{"compound": "cubic NbGaF3", "space_group": "Pm-3m", "method": "PBEsol", "conventional cell volume [Å³]": 73.85, "number of atoms in the cell": 5}
{"compound": "trigonal Ta3RuS7Se", "space_group": "P3m1", "method": "PBE+D3(BJ)", "conventional cell volume (Z = 1) [Å³]": 216.8}